formula & space group & functional & result \\
\hline
Mg14ZnFeO16 & P4/mmm & r²SCAN+U & root mean square atomic displacement (O, ∥ c, 298 K) 0.064 angstrom; rms displacement of O perpendicular to c at 298 K 0.064 angstrom \\
Ba2AgP & R-3m & r²SCAN+rVV10 & root mean square atomic displacement (Ba, ∥ c, 298 K) 0.133 angstrom; rms displacement of Ba perpendicular to c at 298 K 0.127 angstrom; root mean square atomic displacement (Ag, ∥ c, 298 K) 0.158 angstrom; rms displacement of Ag perpendicular to c at 298 K 0.207 angstrom; root mean square atomic displacement (P, ∥ c, 298 K) 0.155 angstrom; rms displacement of P perpendicular to c at 298 K 0.119 angstrom \\
uranyl chloride & Pnma & r2SCAN & u_rms(Cl) along a at 298 K 0.167 angstrom; rms displacement of Cl along the b axis at 298 K 0.100 angstrom; root mean square atomic displacement (Cl, ∥ c, 298 K) 0.152 angstrom \\
SrSi6N8 & Imm2 & r2SCAN & u_rms(N) along a at 298 K 0.069 angstrom; rms displacement of N along the b axis at 298 K 0.073 angstrom; root mean square atomic displacement (N, ∥ c, 298 K) 0.066 angstrom \\
Mn3Cr3O8 & C2/m & r²SCAN+U & u_rms(Mn) along a at 298 K 0.070 angstrom; rms displacement of Mn along the b axis at 298 K 0.071 angstrom; root mean square atomic displacement (Mn, ∥ c, 298 K) 0.068 angstrom; u_rms(Cr) along a at 298 K 0.061 angstrom; rms displacement of Cr along the b axis at 298 K 0.061 angstrom; root mean square atomic displacement (Cr, ∥ c, 298 K) 0.060 angstrom \\
HT-clinoenstatite magnesium metasilicate & - & r2SCAN & u_rms(O) along a at 298 K 0.079 angstrom; rms displacement of O along the b axis at 298 K 0.085 angstrom; root mean square atomic displacement (O, ∥ c, 298 K) 0.076 angstrom \\
KNaEuTaO5 & P4/nmm & r2SCAN & root mean square atomic displacement (Ta, ∥ c, 298 K) 0.067 angstrom; rms displacement of Ta perpendicular to c at 298 K 0.070 angstrom; root mean square atomic displacement (O, ∥ c, 298 K) 0.113 angstrom; rms displacement of O perpendicular to c at 298 K 0.093 angstrom \\
Cs2RbV3F12 & P-1 & r²SCAN+U & u_rms(V) along a at 298 K 0.103 angstrom; rms displacement of V along the b axis at 298 K 0.087 angstrom; root mean square atomic displacement (V, ∥ c, 298 K) 0.087 angstrom; u_rms(F) along a at 298 K 0.152 angstrom; rms displacement of F along the b axis at 298 K 0.142 angstrom; root mean square atomic displacement (F, ∥ c, 298 K) 0.141 angstrom \\
ScGe2 & Cmcm & r2SCAN & u_rms(Sc) along a at 298 K 0.073 angstrom; rms displacement of Sc along the b axis at 298 K 0.078 angstrom; root mean square atomic displacement (Sc, ∥ c, 298 K) 0.076 angstrom; u_rms(Ge) along a at 298 K 0.081 angstrom; rms displacement of Ge along the b axis at 298 K 0.100 angstrom; root mean square atomic displacement (Ge, ∥ c, 298 K) 0.078 angstrom \\
Sr2GaGeN & P21/m & r2SCAN & u_rms(Sr) along a at 298 K 0.094 angstrom; rms displacement of Sr along the b axis at 298 K 0.096 angstrom; root mean square atomic displacement (Sr, ∥ c, 298 K) 0.093 angstrom; u_rms(Ga) along a at 298 K 0.083 angstrom; rms displacement of Ga along the b axis at 298 K 0.086 angstrom; root mean square atomic displacement (Ga, ∥ c, 298 K) 0.101 angstrom \\
BaMnTeO6 & P312 & r²SCAN+U & root mean square atomic displacement (Ba, ∥ c, 298 K) 0.075 angstrom; rms displacement of Ba perpendicular to c at 298 K 0.099 angstrom; root mean square atomic displacement (Mn, ∥ c, 298 K) 0.079 angstrom; rms displacement of Mn perpendicular to c at 298 K 0.062 angstrom; root mean square atomic displacement (Te, ∥ c, 298 K) 0.074 angstrom; rms displacement of Te perpendicular to c at 298 K 0.060 angstrom \\
Sr2LaCu2GaO7 & Ima2 & r2SCAN & u_rms(Cu) along a at 298 K 0.089 angstrom; rms displacement of Cu along the b axis at 298 K 0.062 angstrom; root mean square atomic displacement (Cu, ∥ c, 298 K) 0.061 angstrom; u_rms(Ga) along a at 298 K 0.065 angstrom; rms displacement of Ga along the b axis at 298 K 0.078 angstrom; root mean square atomic displacement (Ga, ∥ c, 298 K) 0.076 angstrom \\
Gd2Ti4O11 & C2/c & r2SCAN & u_rms(O) along a at 298 K 0.085 angstrom; rms displacement of O along the b axis at 298 K 0.079 angstrom; root mean square atomic displacement (O, ∥ c, 298 K) 0.077 angstrom \\
ordered PbZr0.5Ti0.5O3 & P4mm & r2SCAN & root mean square atomic displacement (O, ∥ c, 298 K) 0.099 angstrom; rms displacement of O perpendicular to c at 298 K 0.103 angstrom \\
ordered Sn0.25Ge0.75O2 & Immm & r2SCAN & u_rms(O) along a at 298 K 0.057 angstrom; rms displacement of O along the b axis at 298 K 0.068 angstrom; root mean square atomic displacement (O, ∥ c, 298 K) 0.072 angstrom \\
copper niobate & P-1 & r2SCAN & u_rms(O) along a at 298 K 0.097 angstrom; rms displacement of O along the b axis at 298 K 0.081 angstrom; root mean square atomic displacement (O, ∥ c, 298 K) 0.086 angstrom \\
BeZnSn2As4 & I-4 & r2SCAN & root mean square atomic displacement (Be, ∥ c, 298 K) 0.102 angstrom; rms displacement of Be perpendicular to c at 298 K 0.104 angstrom; root mean square atomic displacement (Zn, ∥ c, 298 K) 0.104 angstrom; rms displacement of Zn perpendicular to c at 298 K 0.105 angstrom; root mean square atomic displacement (Sn, ∥ c, 298 K) 0.092 angstrom; rms displacement of Sn perpendicular to c at 298 K 0.092 angstrom \\
Dy3CoGaSe7 & P63 & r2SCAN & root mean square atomic displacement (Dy, ∥ c, 298 K) 0.099 angstrom; rms displacement of Dy perpendicular to c at 298 K 0.101 angstrom; root mean square atomic displacement (Co, ∥ c, 298 K) 0.108 angstrom; rms displacement of Co perpendicular to c at 298 K 0.109 angstrom; root mean square atomic displacement (Ga, ∥ c, 298 K) 0.085 angstrom; rms displacement of Ga perpendicular to c at 298 K 0.099 angstrom \\
monoclinic neodymium orthophosphate & - & r2SCAN & u_rms(Nd) along a at 298 K 0.068 angstrom; rms displacement of Nd along the b axis at 298 K 0.065 angstrom; root mean square atomic displacement (Nd, ∥ c, 298 K) 0.066 angstrom; u_rms(P) along a at 298 K 0.061 angstrom; rms displacement of P along the b axis at 298 K 0.063 angstrom; root mean square atomic displacement (P, ∥ c, 298 K) 0.063 angstrom \\
Al2TeO6 & P42/mnm & r2SCAN & root mean square atomic displacement (Al, ∥ c, 298 K) 0.050 angstrom; rms displacement of Al perpendicular to c at 298 K 0.058 angstrom; root mean square atomic displacement (Te, ∥ c, 298 K) 0.040 angstrom; rms displacement of Te perpendicular to c at 298 K 0.045 angstrom; root mean square atomic displacement (O, ∥ c, 298 K) 0.056 angstrom; rms displacement of O perpendicular to c at 298 K 0.065 angstrom \\
MnP-type platinum monogermanide & Pnma & r2SCAN & u_rms(Pt) along a at 298 K 0.078 angstrom; rms displacement of Pt along the b axis at 298 K 0.085 angstrom; root mean square atomic displacement (Pt, ∥ c, 298 K) 0.073 angstrom; u_rms(Ge) along a at 298 K 0.078 angstrom; rms displacement of Ge along the b axis at 298 K 0.077 angstrom; root mean square atomic displacement (Ge, ∥ c, 298 K) 0.074 angstrom \\
copper(II) molybdate & P-1 & r2SCAN & u_rms(O) along a at 298 K 0.107 angstrom; rms displacement of O along the b axis at 298 K 0.096 angstrom; root mean square atomic displacement (O, ∥ c, 298 K) 0.093 angstrom \\
InAlRuO6 & P-31c & r2SCAN & root mean square atomic displacement (O, ∥ c, 298 K) 0.076 angstrom; rms displacement of O perpendicular to c at 298 K 0.071 angstrom \\
Zr2Ga & I4/mcm & r2SCAN & root mean square atomic displacement (Zr, ∥ c, 298 K) 0.077 angstrom; rms displacement of Zr perpendicular to c at 298 K 0.075 angstrom; root mean square atomic displacement (Ga, ∥ c, 298 K) 0.075 angstrom; rms displacement of Ga perpendicular to c at 298 K 0.078 angstrom \\